Calculated properties

According to r²SCAN, Ca2AgGe2Si [Fmmm] has a Si 3p orbital occupancy per atom of 3.5 and a mean energy of the filled silicon 3p states measured from the Fermi level of -3.15 eV.